DFT results

AMSET without the carriers' screening of phonons (r2SCAN's bands fitted to HSE06's, with spin-orbit coupling) run on chalcopyrite BeSiSb2 finished: relative contribution of polar optical phonons to electron scattering in the pure crystal at 900 K = 76 %, n-type power factor anisotropy at 900 K (AMSET, best-axis peak over worst-axis value at the same doping) = 1.1, maximum n-type power factor along the best axis at 900 K (AMSET) = 83.1 μW/(cm K²), electrical conductivity σ calculated with AMSET for 10¹⁹ cm⁻³ electron doping at 900 K = 264 S/cm, μn from AMSET at 900 K and 10¹⁹ electrons/cm³ = 163 cm²/Vs